Hf2TiMo9 in Immm; DFT (r2SCAN); volume of the conventional unit cell (Z = 2) 392.9 Å³; volume per atom 16.37 Å³
GdH2Br in R-3m; r²SCAN+rVV10; conventional cell volume (hexagonal axes) 385.2 Å³; number of atoms in the cell 24
PbSrRu2O6 in Amm2; DFT-LDA; conventional cell volume 236.2 Å³; number of atoms in the cell 20
AgBiP2Se6 in R-3; rev-vdW-DF2; cell volume (hexagonal axes, Z = 6) 1534 Å³
rock-salt indium monophosphide; GFN1-xTB (tight binding); unit-cell volume (Z = 4) 160.5 Å³
diamond-cubic Ge in Fd-3m; PET-OMat-S (machine-learned potential); unit-cell volume (8 atoms) 191.9 Å³
GeSSe in C2; PET-OMat-S+D3(BJ) (machine-learned potential); volume of the unit cell 295.0 Å³; number of atoms in the cell 12
Ta4CuGa in I422; hybrid DFT (HSE06); cell volume (12 atoms) 196.8 Å³